First-principles data

Ag₂HgGeTe₄ (No. 121) was studied in r²SCAN+rVV10 (remark: with most of the surface rearranged), where its weighted surface energy of the Wulff shape equals 0.36 J/m^2, its Wulff area ratio A_{hkl}/A_total for the dominant form equals 36 %, its flatness of the minimum-surface-energy crystal shape equals 1.07, its elongation of the crystal's equilibrium form equals 1, its Wadell sphericity of the Wulff polyhedron equals 0.95 and its formation energy of a 5-nanometer particle equals 0.007 eV atom⁻¹.
Within r²SCAN, V₁₅N₁₆ (vanadium nitride) (No. 187) is found to have a weighted surface energy of the Wulff shape of 1.15 J/m^2, a Wulff area ratio A_{hkl}/A_total for the dominant form of 73 % and an elongation of the crystal's equilibrium form of 1.
Within r²SCAN+rVV10, CsRh₂₈Te₄ (cesium rhodium telluride) (No. 123) is found to have a weighted surface energy of the Wulff shape of 0.68 J/m^2, a Wulff area ratio A_{hkl}/A_total for the dominant form of 77 %, a flatness of the minimum-surface-energy crystal shape of 6.14, an elongation of the crystal's equilibrium form of 1, a Wadell sphericity of the Wulff polyhedron of 0.57 and a formation energy of a 5-nanometer particle of 0.061 eV atom⁻¹.
Within LDA, RhGe (rhodium germanide) (No. 62) is found to have a weighted surface energy of the Wulff shape of 1.752 J/m^2, a Wulff area ratio A_{hkl}/A_total for the dominant form of 33 %, a flatness of the minimum-surface-energy crystal shape of 1.17, an elongation of the crystal's equilibrium form of 1.04, a Wadell sphericity of the Wulff polyhedron of 0.93 and a formation energy of a 5-nanometer particle of -0.383 eV atom⁻¹.
AcRh intermetallic (No. 194) was studied in r²SCAN, where its weighted surface energy of the Wulff shape equals 1.03 J/m^2, its Wulff area ratio A_{hkl}/A_total for the dominant form equals 25 %, its flatness of the minimum-surface-energy crystal shape equals 1, its elongation of the crystal's equilibrium form equals 1.07, its Wadell sphericity of the Wulff polyhedron equals 0.96 and its formation energy of a 5-nanometer particle equals -0.530 eV atom⁻¹.
Ba₆Sc₂HfNbO₁₂Br₂ (No. 99) was studied in r²SCAN+rVV10, where its weighted surface energy of the Wulff shape equals 0.43 J/m^2, its Wulff area ratio A_{hkl}/A_total for the dominant form equals 73 % and its elongation of the crystal's equilibrium form equals 1.
Sr₂Ta₂O₇ (strontium tantalum oxide) (No. 36) was studied in r²SCAN, where its weighted surface energy of the Wulff shape equals 0.91 J/m^2, its Wulff area ratio A_{hkl}/A_total for the dominant form equals 45 % and its flatness of the minimum-surface-energy crystal shape equals 1.95.